Computed values

[r²SCAN] monoclinic CsKTcO4 (space group No. 11): electron mass (along b) = 3.7 m_e, electron mass (at 4° from a) = 4.6 m_e, electron mass (at 4° from the normal to the ab plane) = 25 m_e